Calculated properties

Rb3NaIrO6 in R-3c
functional: DFT-r2SCAN
d_NN(Ir–O): 1.88 Å
d_NN(Na–O): 2.40 Å
d_NN(Rb–O): 2.83 Å

K3La3ZrSe8 in R-3m
functional: r²SCAN+rVV10
d_NN(Zr–Se): 2.74 Å
d_NN(La–Se): 2.99 Å
d_NN(K–Se): 3.29 Å

Ca13Zn2 in P-1
functional: DFT-r2SCAN
d_NN(Ca–Zn): 3.09 Å
first-neighbor distance r(Ca–Ca): 3.60 Å

La4GaSi3 in Pmm2
functional: DFT-r2SCAN
first-neighbor distance r(Si–Si): 2.52 Å
d_NN(Ga–Si): 2.55 Å
d_NN(La–Ga): 3.18 Å
d_NN(La–Si): 3.18 Å

Ru2Rh6Pt in C2/m
functional: DFT-r2SCAN
d_NN(Ru–Rh): 2.65 Å
d_NN(Rh–Pt): 2.69 Å

RbLiIn2I8 in P-3
functional: r²SCAN+rVV10
d_NN(In–I): 2.73 Å
d_NN(Li–I): 2.96 Å
d_NN(Rb–I): 4.19 Å

ZnGa2Sn2 in P4/mbm
functional: DFT-r2SCAN
first-neighbor distance r(Ga–Ga): 2.49 Å
d_NN(Zn–Ga): 2.50 Å
d_NN(Ga–Sn): 2.84 Å

Ca2Mg4Zn in R-3m
functional: DFT-r2SCAN
first-neighbor distance r(Mg–Mg): 2.87 Å
d_NN(Mg–Zn): 2.94 Å
d_NN(Ca–Zn): 3.21 Å

Tm6UO12 in R-3
functional: DFT-r2SCAN
d_NN(U–O): 2.08 Å
d_NN(Tm–O): 2.17 Å

KCeCoS3 in Cmcm
functional: DFT-r2SCAN
d_NN(Co–S): 2.27 Å
d_NN(Ce–S): 2.79 Å
d_NN(K–S): 3.23 Å

Mg(VO)2(PO4)2·4H2O in I4/m
functional: r²SCAN+U
d_NN(H–O): 0.98 Å
d_NN(P–O): 1.54 Å
d_NN(V–O): 1.60 Å
d_NN(Mg–O): 2.07 Å

Ti6NiC4 in Cmcm
functional: DFT-r2SCAN
d_NN(Ti–C): 2.07 Å
d_NN(Ti–Ni): 2.37 Å